Computed values

* tetragonal MnIr6Zn (P4/mmm, tetragonal): r2SCAN DOS(EF) (with SOC) 1.00 per eV per atom, spin-orbit-corrected cohesive energy E_coh 5.48 eV atom⁻¹
* YPdAu4 (F-43m): PBEsol lowest zone-center optical phonon frequency (negative if imaginary) 22.67 1/cm, λe-ph 0.856, mean free path le of conduction electrons at 300 K 4.188 nm
* hexagonal ZrTi5 (P-62m, hexagonal): r2SCAN unscreened free-electron (Drude) plasma energy 3.25 eV, minimum principal-axis bare plasma energy ħω_p,min 3.11 eV, position of the lowest plasmon resonance 9.31 eV, plasmonic quality factor −ε1/ε2 at 633 nm 0.00, fraction of incident sunlight absorbed by an opaque specimen 39 %, daylight transmission at 10 nm thickness 16 %
* orthorhombic Mg2ZnSeS2 (Cmc21, orthorhombic), substitutional F impurity at the S site (F(S)): r2SCAN with HSE06 band edges (remark: further charges may be stable) E_ZPL (hole capture, initial charge -1) 2.87 eV, Franck–Condon relaxation energy on hole trapping by the -1 charge state 1.09 eV, mean phonon energy Eph for capture of a hole by the -1 charge state 27 meV, HR factor S, lower limit (h⁺ capture, charge state -1) 40.9, classical barrier for nonradiative hole capture in charge state -1 0.73 eV, Eem (radiative h⁺ capture, initial charge -1) 1.78 eV
* tetragonal Tm10S19 (P42/n, tetragonal): r2SCAN shortest S–S bond length 2.16 Å, dNN(Tm–S) 2.73 Å
* tetragonal Li2BeSnSe4 (I-4, tetragonal), at 1 gigapascals: GLLB-SC (remark: doubtful) me* 0.37 m₀
* Immm Rb2PtS2(011) on R-3m Sr2NBr(0001): r2SCAN+rVV10 ideal work of separation (W_sep) 0.20 J/m2, minimum distance across the interface d_min 3.37 Å, interface dipole (ID) -1.01 eV
* cubic Ca2MgIn (Fm-3m, cubic): r2SCAN occupation n_5s per In atom 1.6, occupied In 5s band centre relative to EF -5.28 eV, occupation n_5p per In atom 3.7, occupied In 5p band centre relative to EF -1.34 eV
* triclinic C10H24Cu2N4O8 (P-1, triclinic), at 1 gigapascals: HSE06+D3(BJ) (remark: not the ground state) maximum site-projected spin moment 0.721 μB
* Cu2MnSiSe4 (Pmn21), at 300 K: r2SCAN 50% thermal conductivity accumulation frequency at 100 nm grain size 39 1/cm, 90% thermal conductivity accumulation frequency at 100 nm grain size 96 1/cm
* FeAu3O6 (C2/m): r2SCAN+U and HSE06 highest infrared-active longitudinal optical mode frequency 746 1/cm
* rhombohedral GeSc2STe3 (R3m, rhombohedral), biaxially strained by +1% in the (0001) plane: rVV10 (remark: without LO-TO splitting) highest optical phonon frequency at Γ 260 1/cm
* rhombohedral BiSiTe3 (R-3, rhombohedral): r2SCAN+rVV10 pressure dependence ∂νi/∂P of the highest-frequency vibration 3.3 cm-1/GPa, −d ln ω_max/d ln V 0.14, minimum phonon Gruneisen parameter with a low-frequency cutoff of 50 cm-1 0.1, bulk modulus 21 GPa
* monoclinic Hf2Al3Si2 (C2/m, monoclinic): r2SCAN mean atoms-in-molecules (AIM) charge on Hf 1.27 e, mean atoms-in-molecules (AIM) charge on Al 0.57 e, mean atoms-in-molecules (AIM) charge on Si -2.13 e
* triclinic C8H6F3N5O2 (P-1, triclinic): HSE06 calculated direct gap Eg^dir 4.57 eV, calculated SOC-corrected band gap 4.33 eV
* PdInF6 (P-1): PBEsol (remark: doubtful: the average over energy may be far from the value at the Fermi level itself, and can even change the other way) density of states within about 0.2 eV of the Fermi energy 0.592 states/eV per atom